{"compound": "GaZn4Au2", "space_group": "C2/m, No. 12", "method": "r2SCAN meta-GGA", "spectral reflectance R(λ) at 450 nm [%]": 71, "spectral reflectance R(λ) at 550 nm [%]": 71, "spectral reflectance R(λ) at 633 nm [%]": 70, "spectral reflectance R(λ) at 650 nm [%]": 70}
{"compound": "Tl2Rb3I5", "space_group": "C2/m, No. 12", "system": "interstitial Tl", "method": "r2SCAN+rVV10 with HSE06 band edges", "E_ZPL (hole capture, initial charge 0) [eV]": 2.52, "reorganization energy for hole capture by the q = 0 defect [eV]": 0.89, "E_em (radiative h⁺ capture, initial charge 0) [eV]": 1.64, "FWHM at 300 K of the luminescence from hole capture by a centre of charge 0 [eV]": 0.50}
{"compound": "WMoS4", "space_group": "P-6m2", "method": "r2SCAN+rVV10", "formation enthalpy [eV/atom]": -0.93}
{"compound": "YRu2Cd3", "space_group": "P6/mmm", "system": "at 15 GPa", "method": "HISS", "mean atomic volume [A^3/atom]": 17.9}
{"compound": "BiAg2Mg", "space_group": "P4/mmm, No. 123", "method": "r2SCAN meta-GGA", "remark": "metallic, and in good metals electrons carry most of the heat", "ratio of bulk modulus to shear modulus": 4.72, "longitudinal wave velocity [km s⁻¹]": 3.11, "speed of sound (transverse waves) [km s⁻¹]": 1.27, "average elastic wave velocity v_m [km s⁻¹]": 1.43, "Θ_D [K]": 154, "lower limit of lattice thermal conductivity [W m-1 K-1]": 0.41}
{"compound": "CuZn2GaS4", "space_group": "I-42m", "system": "Mg on Ga's site, in the growth that favours it most", "method": "r2SCAN with HSE06 band edges", "formation energy with the Fermi level at midgap [eV]": 0.11}
{"compound": "TaSc3O7", "space_group": "C2221, No. 20", "method": "r2SCAN shifted to the HSE06 gap", "static refractive index n(0)": 2.08, "electronic dielectric constant": 4.33, "refractive index at a wavelength of 589 nm": 2.13, "Δn (long-wavelength limit)": 0.081, "Δn(589 nm)": 0.089, "ν_d": 34}
{"compound": "TaTe4(100) on a BAsO4(100) substrate", "method": "r2SCAN+rVV10", "remark": "this method failed a lab check: work of separation", "work of separation (WoS) [J m⁻²]": 0.170}